DFT results

compound, space group, method, result
V2CuZn, Pmma, r²SCAN, unit cell volume 102.9 Å³; number of atoms in the cell 8; volume per atom 12.86 Å³
Rb2YInCl6, P21/c, r2SCAN+rVV10, unit cell volume 640.2 Å³; number of atoms in the cell 20
Nb2CoIrPd8, P-4m2, GGA-PBEsol, unit cell volume (Z = 1) 182.5 Å³
Au2CuSn, Pmm2, vdW-DF-cx, unit cell volume 140.9 Å³; number of atoms in the cell 8
NpRu, Pm-3m, GGA-PBE, unit cell volume (2 atoms) 38.26 Å³
RhAl2, I4/mmm, GGA-PBEsol, unit cell volume (Z = 2) 83.52 Å³
Nb2Ru, I4/mcm, HSE06, unit cell volume (Z = 4) 204.1 Å³
rhombohedral potassium metaniobate, R3m, SCAN, unit cell volume (hexagonal axes) 194.4 Å³; number of formula units Z 3; volume per atom 12.96 Å³
TaMo2N3, R32, HSE12s, "unit cell volume (hexagonal axes, Z = 3) 181.1 Å³; volume per atom 10.06 Å³"
Ir8Ni, I4/mmm, SevenNet-0 (machine-learned potential), unit cell volume 255.4 Å³; number of formula units Z 2
rocksalt indium mononitride, -, LAK, unit cell volume (Z = 4) 104.3 Å³; volume per atom 13.04 Å³
Zr2Ni3P3, Pnma, r²SCAN, unit cell volume 445.1 Å³; number of atoms in the cell 32
Ba3Pt8Zn, R3m, r²SCAN, unit cell volume (hexagonal axes) 730.4 Å³; number of atoms in the cell 36
Zr2CoSi2, C2/m, PET-MAD-S 1.6 (machine-learned potential), unit cell volume (20 atoms) 319.0 Å³; volume per atom 15.95 Å³
Hg2Cd2O3S, P4/mmm, GGA-PBEsol, unit cell volume 123.7 Å³; number of atoms in the cell 8
TiIrRhPt, Pmmm, HSEsol, unit cell volume 55.47 Å³; number of atoms in the cell 4; volume per atom 13.87 Å³
Pd (palladium), -, MEAM (force field), unit cell volume (4 atoms) 58.82 Å³
NiMoF6, R-3, HSE06, "unit cell volume (hexagonal axes, Z = 3) 326.7 Å³; volume per atom 13.61 Å³"
Zr2TcTl, P4/mmm, r²SCAN, unit cell volume 81.20 Å³; number of atoms in the cell 4; volume per atom 20.30 Å³
stannite copper zinc tin selenide, -, r2SCAN+rVV10, unit cell volume (16 atoms) 364.3 Å³; volume per atom 22.77 Å³
LiNbO3, P-1, r2SCAN+D3(BJ), unit cell volume (10 atoms) 120.8 Å³
sulvanite copper niobium selenide, -, HSEsol, unit cell volume (Z = 1) 179.4 Å³; volume per atom 22.43 Å³
AgTiF5, C2/c, r²SCAN, unit cell volume 423.4 Å³; number of atoms in the cell 28
HfZrTiTe6, R3, SCAN+rVV10, "unit cell volume (hexagonal axes, Z = 3) 798.1 Å³"
ordered AlP0.8As0.2, I-4, r²SCAN, unit cell volume 420.5 Å³; number of atoms in the cell 20
Nb4C5, Pm, r²SCAN, unit cell volume 102.1 Å³; number of atoms in the cell 9
Ta2CrCu, Fm-3m, HSE06, unit cell volume 237.7 Å³; number of formula units Z 4
VZn2Al, C2/m, r²SCAN, unit cell volume (Z = 2) 109.8 Å³; volume per atom 13.72 Å³
V5Mo, Cmmm, GGA-PBEsol, unit cell volume (Z = 2) 159.8 Å³
RbTlS, P3m1, r2SCAN+D3(BJ)-ATM, unit cell volume 101.1 Å³; number of formula units Z 1
ordered Hf0.5Ti0.5O2, I4_1/amd, SevenNet-0 (machine-learned potential), unit cell volume 243.0 Å³; number of atoms in the cell 24
GeO2 (germanium(IV) oxide), C222_1, PET-OMAD-S (machine-learned potential), unit cell volume 392.2 Å³; number of formula units Z 8